DFT results

BSE on r2SCAN predicts that SrBiO3 (P21/c) has an O K-edge linear dichroism of 2.48 Mb and an energy of the first O K-edge peak below the conduction band minimum (BSE) of 0.5 eV.
BSE on r2SCAN predicts that Ca3Al2O6 (I4/mmm) has an O K-edge linear dichroism of 0.96 Mb and an energy of the first O K-edge peak below the conduction band minimum (BSE) of 1.3 eV.